Calculated properties

[r²SCAN] Cu3P11 in Cm: cell volume = 504.0 Å³, number of formula units Z = 2, volume per atom = 18.00 Å³
[MACE-MPA-0 (machine-learned potential)] RuNi2Ga3 in P4/mmm: cell volume = 77.79 Å³, number of formula units Z = 1
[r²SCAN] KSn4(PO4)3 in R3c: cell volume (hexagonal axes) = 2056 Å³, number of formula units Z = 6
[r²SCAN] Ni2CuAl4 in R-3m: cell volume (hexagonal axes) = 279.6 Å³, number of atoms in the cell = 21
[r2SCAN+rVV10] Y7Mg3Ru4Cl2 in P4mm: cell volume = 361.9 Å³, number of formula units Z = 1, volume per atom = 22.62 Å³
[r²SCAN] ordered Sc0.8In0.2N in C2/m: cell volume = 232.6 Å³, number of atoms in the cell = 20
[GGA-PBEsol] MgHf3Pt2 in Pmc2_1: cell volume (Z = 2) = 233.9 Å³
[GGA-PBEsol] CaPdSn in P2_1/c: cell volume (Z = 4) = 279.4 Å³, volume per atom = 23.29 Å³
[GGA-PBEsol] RaCd2As2 in P-3m1: cell volume = 139.0 Å³, number of formula units Z = 1, volume per atom = 27.80 Å³
[r²SCAN] V12Ge3Sb in Pmmm: cell volume = 218.6 Å³, number of atoms in the cell = 16
[HSE] TiAl7 in Fm-3m: cell volume (Z = 4) = 512.7 Å³, volume per atom = 16.02 Å³
[r2SCAN+rVV10] LiMgBO3 in C2/c: cell volume (24 atoms) = 212.5 Å³
[vdW-DF-C09] PdCo2Ni in Pmm2: cell volume = 46.61 Å³, number of atoms in the cell = 4, volume per atom = 11.65 Å³
[GGA-PBE] Tb6Ni7Ga5 in Cm: cell volume = 646.6 Å³, number of formula units Z = 2
[r²SCAN] KMn2Zn2As3 in R-3m: cell volume (hexagonal axes) = 525.1 Å³, number of formula units Z = 3, volume per atom = 21.88 Å³
[r²SCAN] Y2CS in P63/mmc: cell volume (8 atoms) = 153.8 Å³, volume per atom = 19.22 Å³
[r2SCANh] MnIn17Al18P36 in Pm: cell volume = 1637 Å³, number of atoms in the cell = 72
[r²SCAN] VIrSi in F-43m: cell volume = 186.8 Å³, number of atoms in the cell = 12, volume per atom = 15.57 Å³
[r²SCAN] Th3Mo2Os5 in P-6m2: cell volume (Z = 3) = 574.8 Å³
[GGA-PBEsol] cotunnite PbCl2 in Pnma: cell volume (12 atoms) = 312.7 Å³
[PET-OMat-S (machine-learned potential)] TaNb2AsO10 in Pm: cell volume (14 atoms) = 232.2 Å³, volume per atom = 16.58 Å³
[PW91] TiGe in P6_3/mmc: cell volume = 86.44 Å³, number of formula units Z = 2
[GGA-PBEsol] famatinite Cu3SbS4 in I-42m: cell volume (16 atoms) = 305.1 Å³, volume per atom = 19.07 Å³
[HISS] CuAt in F-43m: cell volume (8 atoms) = 248.9 Å³